Calculations on MoNb₂Sb₃Te₄ (space group I4̄2m, no. 121) with r2SCAN+rVV10 yield a unit cell volume (Z = 4) of 930.8 Å³ and a volume per atom of 23.27 Å³. With DFT (r2SCAN), we obtain for Ta₆Si₅ (space group Ibam, no. 72) a unit cell volume of 680.7 Å³ and a number of formula units Z of 4. With EAM (force field), we obtain for Fe2Co3PdNi2 (space group Cmmm) a unit cell volume (Z = 2) of 188.3 Å³. With MS-PBEl, we obtain for IrTiO₄ (space group I4₁md, no. 109) a unit cell volume of 259.5 Å³, a number of formula units Z of 4 and a volume per atom of 10.81 Å³.